Crystal & Space group & Method & Result \\
\hline
Al3 Co1 Mg1 & Pnma, #62 & r²SCAN & Co 3d partial density of states at the Fermi level per eV per Co atom 1.07; Al 3p partial density of states at the Fermi level per eV per Al atom 0.45 \\
Ag4In5 & C2/m & r²SCAN & Ag 4d partial density of states at the Fermi level per eV per Ag atom 0.048; In 5s partial density of states at the Fermi level per eV per In atom 0.12; In 5p partial density of states at the Fermi level per eV per In atom 0.38 \\